DFT results

film of TiAl3(112) (I4/mmm) on KTbS2(10-14) (R-3m); r²SCAN+rVV10; d_min (film–substrate) 2.50 Å; interface dipole 1.29 eV
SrAs2O6 in P-31m, W on As's site; r²SCAN with HSE06 band edges (remark: further charges may be stable); zero-phonon line for hole capture in charge state 0 3.62 eV; relaxation energy for hole capture in charge state 0 0.97 eV; avg. phonon energy (h⁺ capture at q = 0) 80 meV; Huang–Rhys factor (lower bound) for hole capture in the 0 charge state 12.1; luminescence band maximum for radiative capture of a hole by the defect with charge 0 2.65 eV
film of Cd(0001) (P63/mmc) on Sr2PdO3(001) (Immm); r²SCAN+rVV10; d_min (film–substrate) 2.39 Å; interface dipole 1.63 eV
YFe10Si2 in Immm, No. 71; r²SCAN + SOC; anisotropy constant K 0.011 MJ/m³; anisotropy energy E_ani 0.0012 meV per magnetic atom; magnetic polarization J (spin only) 1.68 T [measured: YFe10Si2 (ThMn12 type, I4/mmm): saturation moment per atom 1.082 μB (77 K)]
Ti2CoRuSi2 in R3m, No. 160; GGA-PBEsol (remark: doubtful: the cell is unstable against strain in DFT); single-crystal elastic constant C11 265.0 GPa; single-crystal elastic constant C12 120.7 GPa; single-crystal elastic constant C13 130.0 GPa; single-crystal elastic constant C33 174.8 GPa; single-crystal elastic constant C44 -2300 GPa
ZnGa2GeAs4 in I-4, No. 82, compare: mixture; RPBE; Eg (RPBE) 0.00 eV
Mg3Ag8 in C2/m, No. 12; r²SCAN; bare intraband plasma frequency ħω_p 8.01 eV; minimum unscreened plasma energy over polarizations 7.58 eV; lowest plasmon energy 7.46 eV; negative of the ratio of the real to the imaginary part of the permittivity at 633 nm 6.0; solar absorptance at zero transmittance 14 %; luminous transmittance of a 10 nm thick film 55 %
LaPuO2Te in I4mm, No. 107; r²SCAN shifted to the HSE06 gap; no(589 nm) 2.72; refractive index for 589 nm light polarised parallel to the c-axis 2.51
TiSi2(010) (Cmcm)/RuIn3(001) (P42/mnm); r²SCAN+rVV10 with HSE06 band edges (remark: this method failed a lab check: a barrier's change between two metals on one substrate); Ec − EF at the interface 0.158 eV; EF − Ev at the interface 0.402 eV
tellurium trioxide in Pnma, No. 62, 300 K; r²SCAN; phonon thermal conductivity 41 W/mK; isotopically pure lattice thermal conductivity 43 W/mK; lattice thermal conductivity at a grain size of 100 nm 22 W/mK; lattice thermal diffusivity (D_lat) 16 mm²/s; CV/V 2.52 MJ/(m³ K); heat-capacity-weighted anharmonic phonon linewidth as a percentage of frequency 0.77
ordered In0.5Al0.5P0.25As0.75 in Cmm2, No. 35, (001) plane strained biaxially by +3%; MACE-MPA-0 (machine-learned potential); energy difference ΔE with respect to the unstrained lattice 9.818 meV atom⁻¹; avg. in-plane stress (+ = tension) 2.101 GPa
MnTaO3F in P-1; r²SCAN+U; second-order elastic constant C24 4.0 GPa; second-order elastic constant C25 -0.1 GPa; second-order elastic constant C26 -1.0 GPa; second-order elastic constant C34 33.0 GPa; second-order elastic constant C35 1.5 GPa; second-order elastic constant C36 0.2 GPa
TaTi2Sn2Se10 in C2/m, sheet, 1 layer; r²SCAN+D3(BJ)-ATM; cleavage energy Ecl 0.29 J/m²
Li3SrMnN3 in R-3; r²SCAN; m* of holes parallel to the (001) plane 5.1 m_0; hole effective mass along the c axis 13 m_0
MnCu3Zn4 in P4/mmm, +1.5% biaxial strain in the (100) plane; r²SCAN; electronic DOS in a window of about ±0.2 eV centered on the Fermi energy 0.305 states/eV per atom; near-EF spin polarization -12.32 %; highest spin magnetic moment among all atomic sites 3.781 μB
trivanadium heptoxide in C2/c, No. 15; r²SCAN+U; formation energy relative to the convex hull 1 meV atom⁻¹; theoretical density 3.59 g/cc [measured: density 3.46 g/cm³ (single crystal, macroscopic density)]
Zr2NbAg in P4/mmm, (110) surface, 9.6 Å film; r²SCAN; E_surf 1.74 J/m²
RbLi2YCl6 in R-3, No. 148; GGA-PBEsol; minimum optical phonon frequency ω_min at the Γ point (imaginary modes negative) 47.64 cm⁻¹
In2GeSe in I-42d, No. 122; r²SCAN+rVV10; mean Bader atomic volume of indium 25.4 Å^3; mean Bader atomic volume of germanium 30.4 Å^3; mean Bader atomic volume of selenium 35.4 Å^3
(010)-oriented Cu2Fe2Ge4O13 surface in P21/m, No. 11, a half layer of Cu termination above Fe, 4 O, Ge4O5, 4 O, Fe, 2 Cu and Fe, from the bulk band edges; r²SCAN+U; VBM depth below vacuum 7.38 eV
Zr3NiPdPtAl3 in P-6, No. 174; r²SCAN (remark: metallic, and in good metals electrons carry most of the heat); ratio of bulk to shear moduli (K/G) 2.08; longitudinal sound velocity vL 5.72 km s⁻¹; speed of sound (transverse waves) 3.10 km s⁻¹; average sound velocity 3.46 km s⁻¹; Debye characteristic temperature 399 K; minimum lattice thermal conductivity κ_min 1.0 W/mK
tetragonal germanium dioxide; r²SCAN; Froehlich coupling parameter of the electron polaron 1.13; polaronic binding energy of a conduction electron 99 meV; polaronic electron mass 0.33 m_0; hole polaron coupling constant (Froehlich alpha) 2.52; stabilisation energy of the hole polaron 226 meV; hole effective mass including the polaron correction 2.3 m_0
rocksalt strontium sulfide in Fm-3m, No. 225, Cr_Sr; r²SCAN+rVV10 with HSE06 band edges; (+/0) charge transition level above the VBM 1.67 eV; (+/0) charge transition level below the CBM 1.78 eV; (0/−) charge transition level above the VBM 2.77 eV; (0/−) charge transition level below the CBM 0.68 eV
La3InCrS7 in P1, No. 1, 300 K; r²SCAN; phonon thermal conductivity 0.69 W/mK; isotopically pure lattice thermal conductivity 0.69 W/mK; lattice thermal conductivity at a grain size of 100 nm 0.59 W/mK; lattice thermal diffusivity (D_lat) 0.43 mm²/s; CV/V 1.61 MJ/(m³ K); heat-capacity-weighted anharmonic phonon linewidth as a percentage of frequency 4.1